Simulation summary

Bi2ZnO6 (space group P-31m, No. 162) was studied in DFT (r2SCAN), where its vibrational free energy (50 K) equals 59 meV/atom, its vibrational free energy (100 K) equals 56 meV/atom, its vibrational free energy (200 K) equals 45 meV/atom, its vibrational free energy (298 K) equals 26 meV/atom, its vibrational free energy (600 K) equals -71 meV/atom and its vibrational free energy (1000 K) equals -256 meV/atom.
Within r2SCAN+rVV10, Na3SmBr6 (space group R-3, No. 148) is found to have a vibrational free energy (50 K) of 18 meV/atom, a vibrational free energy (100 K) of 11 meV/atom, a vibrational free energy (200 K) of -19 meV/atom, a vibrational free energy (298 K) of -61 meV/atom, a vibrational free energy (600 K) of -233 meV/atom and a vibrational free energy (1000 K) of -521 meV/atom.
Cs2SeCl6 (space group Fm-3m, No. 225) was studied in r2SCAN+rVV10, where its vibrational free energy (50 K) equals 24 meV/atom, its vibrational free energy (100 K) equals 17 meV/atom, its vibrational free energy (200 K) equals -9 meV/atom, its vibrational free energy (298 K) equals -46 meV/atom, its vibrational free energy (600 K) equals -204 meV/atom and its vibrational free energy (1000 K) equals -472 meV/atom.
GaPSe3S (space group P1, No. 1) was studied in r2SCAN+rVV10, where its vibrational free energy (50 K) equals 37 meV/atom, its vibrational free energy (100 K) equals 33 meV/atom, its vibrational free energy (200 K) equals 14 meV/atom, its vibrational free energy (298 K) equals -16 meV/atom, its vibrational free energy (600 K) equals -147 meV/atom and its vibrational free energy (1000 K) equals -380 meV/atom.
Mn3TiO8 (space group P63mc, No. 186) was studied in r2SCAN+U, where its vibrational free energy (50 K) equals 80 meV/atom, its vibrational free energy (100 K) equals 80 meV/atom, its vibrational free energy (200 K) equals 75 meV/atom, its vibrational free energy (298 K) equals 64 meV/atom, its vibrational free energy (600 K) equals -2 meV/atom and its vibrational free energy (1000 K) equals -144 meV/atom.
Within DFT (r2SCAN), LaCu3S3 (space group R-3, No. 148) is found to have a vibrational free energy (50 K) of 30 meV/atom, a vibrational free energy (100 K) of 26 meV/atom, a vibrational free energy (200 K) of 5 meV/atom, a vibrational free energy (298 K) of -26 meV/atom, a vibrational free energy (600 K) of -165 meV/atom and a vibrational free energy (1000 K) of -408 meV/atom.
Within DFT (r2SCAN), full-Heusler Fe2NbAl (space group Fm-3m) is found to have a vibrational free energy (50 K) of 49 meV/atom, a vibrational free energy (100 K) of 48 meV/atom, a vibrational free energy (200 K) of 39 meV/atom, a vibrational free energy (298 K) of 20 meV/atom, a vibrational free energy (600 K) of -76 meV/atom and a vibrational free energy (1000 K) of -261 meV/atom.
Within DFT (r2SCAN), Ca2NbWN5 (space group Cmc21) is found to have a vibrational free energy (50 K) of 69 meV/atom, a vibrational free energy (100 K) of 68 meV/atom, a vibrational free energy (200 K) of 59 meV/atom, a vibrational free energy (298 K) of 42 meV/atom, a vibrational free energy (600 K) of -44 meV/atom and a vibrational free energy (1000 K) of -214 meV/atom.
triclinic perovskite BiNiO3 was studied in r2SCAN+U, where its vibrational free energy (50 K) equals 57 meV/atom, its vibrational free energy (100 K) equals 55 meV/atom, its vibrational free energy (200 K) equals 44 meV/atom, its vibrational free energy (298 K) equals 25 meV/atom, its vibrational free energy (600 K) equals -70 meV/atom and its vibrational free energy (1000 K) equals -254 meV/atom.
CaPbMnCl6 (space group P-31c, No. 163) was studied in r2SCAN+U+rVV10, where its vibrational free energy (50 K) equals 25 meV/atom, its vibrational free energy (100 K) equals 19 meV/atom, its vibrational free energy (200 K) equals -5 meV/atom, its vibrational free energy (298 K) equals -40 meV/atom, its vibrational free energy (600 K) equals -192 meV/atom and its vibrational free energy (1000 K) equals -454 meV/atom.
Within DFT (r2SCAN), AgPtF6 (space group P-1) is found to have a vibrational free energy (50 K) of 51 meV/atom, a vibrational free energy (100 K) of 48 meV/atom, a vibrational free energy (200 K) of 33 meV/atom, a vibrational free energy (298 K) of 9 meV/atom, a vibrational free energy (600 K) of -102 meV/atom and a vibrational free energy (1000 K) of -306 meV/atom.
Within r2SCAN+rVV10, Ba(SCN)Cl·H2O (space group Pnma, No. 62) is found to have a vibrational free energy (50 K) of 123 meV/atom, a vibrational free energy (100 K) of 120 meV/atom, a vibrational free energy (200 K) of 106 meV/atom, a vibrational free energy (298 K) of 84 meV/atom, a vibrational free energy (600 K) of -17 meV/atom and a vibrational free energy (1000 K) of -200 meV/atom.